Computed values

compound & space group & method & result \\
\hline
B2 LaMg & Pm-3m, no. 221 & AM05 & volume of the conventional unit cell 60.34 Å³; number of atoms in the cell 2 \\
body-centered cubic germanium & Im-3m, no. 229 & GFN1-xTB (tight binding) & volume of the conventional unit cell (2 atoms) 36.72 Å³ \\
Co5B16 & Pmma & r²SCAN & volume of the conventional unit cell 300.3 Å³; number of formula units Z 2; volume per atom 7.150 Å³ \\
NaCl-type yttrium monosulfide & - & LDA & volume of the conventional unit cell 158.9 Å³; number of atoms in the cell 8; volume per atom 19.86 Å³ \\
Rb3TeH & Pm-3m, no. 221 & PET-MAD-S 1.6 (machine-learned potential) & volume of the conventional unit cell (5 atoms) 171.9 Å³ \\
cubic CsCdCl3 & Pm-3m & r²SCAN & volume of the conventional unit cell 145.5 Å³; number of atoms in the cell 5 \\
bismuth iodide & P-31m, no. 162 & PET-MAD-S 1.6+D3(BJ) (machine-learned potential) & volume of the conventional unit cell 338.5 Å³; number of formula units Z 2 \\
iron disilicide & C2/m, no. 12 & HISS & volume of the conventional unit cell 139.2 Å³; number of formula units Z 4 \\
strontium copper arsenide SrCuAs & P-6m2, no. 187 & PET-MAD-S 1.6 (machine-learned potential) & volume of the conventional unit cell (Z = 1) 67.50 Å³; volume per atom 22.50 Å³ \\
cesium indium iodide Cs3In2I7 & C2/m, no. 12 & r²SCAN+rVV10 & volume of the conventional unit cell (Z = 2) 1210 Å³ \\
hafnium zirconium carbide Hf3Zr3C & P1, no. 1 & r²SCAN+SOC & volume of the conventional unit cell 144.7 Å³; number of formula units Z 1; volume per atom 20.67 Å³ \\
CsEuI3 & P4/mbm & r²SCAN+rVV10 & volume of the conventional unit cell (10 atoms) 481.3 Å³ \\
intermetallic Sc3HfCo4 & Pmmm, no. 47 & MACE-MPA-0 (machine-learned potential) & volume of the conventional unit cell 122.6 Å³; number of formula units Z 1; volume per atom 15.33 Å³ \\
Ge2SbScS5 & P3m1 & rev-vdW-DF2 & volume of the conventional unit cell 192.2 Å³; number of formula units Z 1 \\
cadmium selenide & P42/mnm, no. 136 & PET-MAD-S 1.6 (machine-learned potential) & volume of the conventional unit cell 242.5 Å³; number of formula units Z 4; volume per atom 30.32 Å³ \\
Pt2GeSi & Cm, no. 8 & MACE-MPA-0 (machine-learned potential) & volume of the conventional unit cell (32 atoms) 511.1 Å³ \\